Simulation summary

Q: What does r2SCAN+rVV10 give for Pt(Si) in γ-Mg2SiO4 (1 out of 8)?
A: The total spin moment per cell is 2 Bohr magnetons and the largest local spin magnetic moment μ_spin is 0.960 Bohr magnetons.

Q: What does PBEsol give for rhombohedral Ga3InAsSb3 (R3m, rhombohedral) (-4.5% biaxial strain parallel to (0001))?
A: The frequency of the lowest Γ-point optical mode (negative values denote imaginary frequencies) is 26.79 cm⁻¹.

Task: estimate the r²SCAN result for Pt2CuB (Cmcm).
Answer: real part of the dielectric constant at a wavelength of 633 nm 6.9 and ε″(633 nm) 26

Q: What does LDA give for tetragonal Pt2FeMo (P4/mmm, tetragonal)?
A: The bulk modulus K is 279 GPa.

Q: What does PBEsol give for UAu2 (Cmmm) (+2% biaxial strain in the (001) plane)?
A: The calculated band gap is 0.00 eV.

Q: What does r²SCAN give for the cubic Co3FeTi2Si2(1 1 0) surface (Pn-3m, cubic)?
A: The surface energy σ is 2.40 J/m^2.

Task: estimate the r²SCAN result for monoclinic ZnTeO3 (P2_1/c, monoclinic).
Answer: hull distance 33 meV atom⁻¹, crystal binding energy relative to isolated atoms 3.75 eV per atom, calculated density 5.49 g/cm3 and ΔH_f (incl. SOC) -1.283 eV per atom
As measured, ZnTeO3 (Pbca) has a density of 5.31 g/cm³ (experimental, not X-ray density) and a formation enthalpy of -717.4 kJ/mol (crystalline).

Q: What does PBEsol give for tetragonal Th4N4BrCl3 (I4mm, tetragonal)?
A: The volume per atom is 19.2 A^3/atom.